Simulation summary

formula	symmetry	case	functional	result
Sc4FeCu	P4/mmm	-	r2SCAN	distance to the convex hull 96 meV per atom; E_coh 4.16 eV per atom; electronic DOS g(EF) 0.92 per eV per atom; bare Sommerfeld coefficient 13.02 mJ/(mol K²); density 4.17 g cm⁻³
Sc3Mg2Pd4	P-3m1	-	r2SCAN	distance to the convex hull 71 meV per atom; E_coh 4.26 eV per atom; electronic DOS g(EF) 0.78 per eV per atom; bare Sommerfeld coefficient 16.47 mJ/(mol K²); density 6.34 g cm⁻³
YMg3Sn6	P21/m	-	r2SCAN	distance to the convex hull 143 meV per atom; E_coh 3.05 eV per atom; electronic DOS g(EF) 0.36 per eV per atom; bare Sommerfeld coefficient 8.5 mJ/(mol K²); density 5.71 g cm⁻³; formation energy E_f calculated with spin–orbit coupling (SOC) -0.166 eV per atom
WNiP2	P63/mmc	-	r2SCAN	heat capacity at 50 K and constant volume 14.8 J/(mol K); heat capacity at 100 K and constant volume 41.6 J/(mol K); heat capacity at 200 K and constant volume 73.6 J/(mol K); heat capacity at 298 K and constant volume 86.4 J/(mol K); heat capacity at 600 K and constant volume 96.0 J/(mol K); heat capacity at 1000 K and constant volume 98.4 J/(mol K)
Ru3Co2Ni	P3m1	-	PBEsol+DMFT	γel 60.06 mJ/(mol K²)
MgNiCu2	I4/mmm	-	r2SCAN	distance to the convex hull 99 meV per atom; E_coh 3.55 eV per atom; electronic DOS g(EF) 0.40 per eV per atom; bare Sommerfeld coefficient 3.76 mJ/(mol K²); density 6.99 g cm⁻³
LaYRhGe	Amm2	-	r2SCAN	distance to the convex hull 56 meV per atom; E_coh 5.24 eV per atom; electronic DOS g(EF) 0.64 per eV per atom; bare Sommerfeld coefficient 6.04 mJ/(mol K²); density 6.98 g cm⁻³
FeGa4Al	I4/mcm	+3% [110] uniaxial strain, lateral dimensions fixed	PBEsol+DMFT	γel 17.112 mJ/(mol K²)